DFT results

[r2SCAN with HSE06's shift] glassy B61C27N12 (density 1.921 g/cm³) (remark: a learned potential made the glass; this method failed a lab check: refractive index): refractive index at 633 nm = 2.653
[r2SCAN with HSE06's shift] amorphous In56Sn44 oxide (remark: a learned potential made the glass): refractive index at 633 nm = 2.106